{"formula": "EuPd2Si2", "sg": "I4/mmm", "case": "(101) surface, ending in half a plane of Eu over Pd", "xc": "r²SCAN", "directionally averaged tensile surface stress [N/m]": 1.0}
{"formula": "LaPdAuGe2", "sg": "P4/nmm", "case": "(100) surface, ending in LaPdAuGe2 over LaPdAuGe2", "xc": "r²SCAN", "directionally averaged tensile surface stress [N/m]": 2.4}
{"formula": "CrB-type scandium monosilicide(001) surface", "case": "terminated by ScSi over ScSi", "xc": "r²SCAN", "directionally averaged tensile surface stress [N/m]": 2.4}
{"formula": "SrS (strontium sulfide)", "sg": "Pm-3m", "case": "(111) facet, terminated by half a plane of S over Sr", "xc": "r²SCAN", "directionally averaged tensile surface stress [N/m]": 0.5}
{"formula": "HgCN2 (mercury(II) cyanamide)", "sg": "P21/c", "case": "(001) facet, terminated by N over N and C", "xc": "r2SCAN+rVV10", "directionally averaged tensile surface stress [N/m]": 0.0}
{"formula": "La2Ni4GaSb3", "sg": "P-4m2", "case": "(112) surface, ending in NiSb over La2Ni2GaSb", "xc": "r²SCAN", "directionally averaged tensile surface stress [N/m]": 0.1}
{"formula": "Al3Zr2(100) surface", "sg": "Fdd2", "case": "terminated by ZrAl over Al", "xc": "r²SCAN", "directionally averaged tensile surface stress [N/m]": 1.3}
{"formula": "NiGd2O4(110) surface", "sg": "I4/mmm", "case": "terminated by half a plane of O over Gd2NiO2", "xc": "r2SCAN+U", "directionally averaged tensile surface stress [N/m]": -0.4}